At the G₀W₀@r²SCAN, with spin-orbit coupling where it matters, at 300 K level, Ba4CaZr5O15 (P4/mmm) shows a G0W0 electron density-of-states effective mass of 0.80 m_0.